Simulation summary

Formula & Symmetry & Case & Method & Result \\
\hline
Yb2MnS4 & Fd-3m & (110) surface, ending in YbMnS2 over YbS2 and, on the other side, ending in YbS2 over YbMnS2 & DFT-r2SCAN & mean surface energy 0.68 J/m²; mean tensile surface stress averaged over directions 0.1 N/m \\
Sr2CaSnO & P4/mmm & - & r²SCAN+rVV10 & absorption of a small sphere in water (400 to 700 nm) 12 μm²/μm³; absorption of a small sphere in water (700 to 1350 nm) 4.4 μm²/μm³ \\
Zr3SiS & Cmcm & - & HSE12 & density of states within about 0.2 eV of the Fermi level 0.243 states/eV per atom \\
CaAc2H8 & Immm & - & DFT-r2SCAN & mean Bader basin volume (Ca) 13.8 Å³; mean Bader basin volume (Ac) 23.1 Å³; mean Bader basin volume (H) 10.2 Å³ \\